DFT results

Calculations on La3HfP5 [P63/mcm] with r2SCAN yield a mean Bader basin volume (La) of 20.7 Å³, a mean Bader basin volume (Hf) of 12.9 Å³ and a mean Bader basin volume (P) of 25.2 Å³.

Calculations on rubidium vanadium antimonide (RbV3Sb5) [P6/mmm, hexagonal] with r²SCAN+rVV10 yield a mean Bader basin volume (Rb) of 29.4 Å³, a mean Bader basin volume (V) of 11.7 Å³ and a mean Bader basin volume (Sb) of 34.5 Å³.

With r2SCAN, we obtain for holmium rhodium germanide (HoRhGe) [Pnma, orthorhombic] a mean Bader basin volume (Ho) of 15.7 Å³, a mean Bader basin volume (Rh) of 20.8 Å³ and a mean Bader basin volume (Ge) of 18.6 Å³.

Calculations on cesium rubidium indium phosphide (Cs2RbInP2) [Ibam, orthorhombic] with r²SCAN+rVV10 yield a mean Bader basin volume (Cs) of 41.5 Å³, a mean Bader basin volume (Rb) of 27.0 Å³, a mean Bader basin volume (In) of 20.8 Å³ and a mean Bader basin volume (P) of 39.9 Å³.

With r2SCAN, we obtain for MgCo3Ga2 intermetallic [P4/mmm, tetragonal] a mean Bader basin volume (Mg) of 5.2 Å³, a mean Bader basin volume (Co) of 15.1 Å³ and a mean Bader basin volume (Ga) of 12.2 Å³.

With r²SCAN+rVV10, we obtain for C14H14ClN [P-1, triclinic] a mean Bader basin volume (C) of 9.3 Å³, a mean Bader basin volume (H) of 6.5 Å³, a mean Bader basin volume (N) of 15.6 Å³ and a mean Bader basin volume (Cl) of 30.0 Å³.

Calculations on Pd5CuAg2 [I4/mmm] with r2SCAN yield a mean Bader basin volume (Pd) of 16.0 Å³, a mean Bader basin volume (Cu) of 12.2 Å³ and a mean Bader basin volume (Ag) of 14.9 Å³.

With r²SCAN+rVV10, we obtain for Ba8P3NCl4 [R-3m, rhombohedral] a mean Bader basin volume (Ba) of 29.3 Å³, a mean Bader basin volume (P) of 41.0 Å³, a mean Bader basin volume (N) of 25.7 Å³ and a mean Bader basin volume (Cl) of 36.4 Å³.

With r2SCAN, we obtain for palladium bismuth antimonide (Pd8Bi2Sb) [C2/m, monoclinic] a mean Bader basin volume (Pd) of 16.9 Å³, a mean Bader basin volume (Bi) of 20.1 Å³ and a mean Bader basin volume (Sb) of 17.2 Å³.

With r2SCAN, we obtain for ScPdAuGa [F-43m] a mean Bader basin volume (Sc) of 10.1 Å³, a mean Bader basin volume (Pd) of 19.7 Å³, a mean Bader basin volume (Au) of 22.6 Å³ and a mean Bader basin volume (Ga) of 14.6 Å³.

With r2SCAN, we obtain for palladium platinum boride (PdPt8B5) [C2/m, monoclinic] a mean Bader basin volume (Pd) of 15.9 Å³, a mean Bader basin volume (Pt) of 16.7 Å³ and a mean Bader basin volume (B) of 6.1 Å³.

With r²SCAN+rVV10, we obtain for C11H14Cl2F4N2OOs [P-1, triclinic] a mean Bader basin volume (N) of 10.9 Å³, a mean Bader basin volume (H) of 4.6 Å³, a mean Bader basin volume (Os) of 12.4 Å³, a mean Bader basin volume (C) of 10.0 Å³, a mean Bader basin volume (O) of 20.6 Å³ and a mean Bader basin volume (Cl) of 29.6 Å³.

With r²SCAN+rVV10, we obtain for rubidium potassium silver iodide (RbKAgI3) [P2_1/m, monoclinic] a mean Bader basin volume (Rb) of 29.6 Å³, a mean Bader basin volume (K) of 22.1 Å³, a mean Bader basin volume (Ag) of 23.4 Å³ and a mean Bader basin volume (I) of 54.5 Å³.

Calculations on Hf2Cr3Co intermetallic [C2/m, monoclinic] with r2SCAN yield a mean Bader basin volume (Hf) of 15.1 Å³, a mean Bader basin volume (Cr) of 14.7 Å³ and a mean Bader basin volume (Co) of 16.7 Å³.

With r²SCAN+U, we obtain for Sr2La2CuMnO8 [Pmmm, orthorhombic] a mean Bader basin volume (Sr) of 15.5 Å³, a mean Bader basin volume (La) of 18.4 Å³, a mean Bader basin volume (Cu) of 7.3 Å³, a mean Bader basin volume (Mn) of 7.2 Å³ and a mean Bader basin volume (O) of 12.9 Å³.

Calculations on Rb3Ca2PaS6 [C2/m] with r²SCAN+rVV10 yield a mean Bader basin volume (Rb) of 27.5 Å³, a mean Bader basin volume (Ca) of 13.6 Å³, a mean Bader basin volume (Pa) of 18.8 Å³ and a mean Bader basin volume (S) of 33.8 Å³.

With r²SCAN+rVV10, we obtain for RbBaCuCl4 [P21/m] a mean Bader basin volume (Rb) of 28.1 Å³, a mean Bader basin volume (Ba) of 25.9 Å³, a mean Bader basin volume (Cu) of 14.2 Å³ and a mean Bader basin volume (Cl) of 31.6 Å³.

With r²SCAN+rVV10, we obtain for Y5Te6 [C2/m] a mean Bader basin volume (Y) of 16.8 Å³ and a mean Bader basin volume (Te) of 42.7 Å³.

Calculations on Sc3Mg2Ga4 [C2/m] with r2SCAN yield a mean Bader basin volume (Sc) of 13.5 Å³, a mean Bader basin volume (Mg) of 6.8 Å³ and a mean Bader basin volume (Ga) of 29.1 Å³.

Calculations on FeGeSe [P2_1/c, monoclinic] with r2SCAN yield a mean Bader basin volume (Fe) of 11.1 Å³, a mean Bader basin volume (Ge) of 15.7 Å³ and a mean Bader basin volume (Se) of 19.5 Å³.

Calculations on CsGd2CuS4 [Cmcm] with r²SCAN+rVV10 yield a mean Bader basin volume (Cs) of 32.5 Å³, a mean Bader basin volume (Gd) of 17.0 Å³, a mean Bader basin volume (Cu) of 13.4 Å³ and a mean Bader basin volume (S) of 28.9 Å³.

Calculations on C32H26CuN8O10 [P-1] with r²SCAN+rVV10 yield a mean Bader basin volume (Cu) of 9.7 Å³, a mean Bader basin volume (C) of 9.7 Å³, a mean Bader basin volume (O) of 16.0 Å³, a mean Bader basin volume (N) of 13.7 Å³ and a mean Bader basin volume (H) of 5.3 Å³.